{"formula": "tetragonal HfPtCuIn", "sg": "No. 131", "xc": "GGA-PBEsol", "conventional cell volume (Z = 2) [Å³]": 135.4, "volume per atom [Å³]": 16.93}
{"formula": "NaBr", "sg": "P63/mmc", "xc": "r2SCAN meta-GGA", "conventional cell volume (Z = 2) [Å³]": 128.2, "volume per atom [Å³]": 32.06}
{"formula": "B1 InN", "xc": "GGA-PBEsol", "unit cell volume [Å³]": 100.6, "number of formula units Z": 4}
{"formula": "triclinic C₁₀H₈Br₂Cl₂P₂Pt", "sg": "No. 2", "xc": "HSE06+D3(BJ)", "conventional cell volume [Å³]": 341.9, "number of atoms in the cell": 25, "volume per atom [Å³]": 13.68}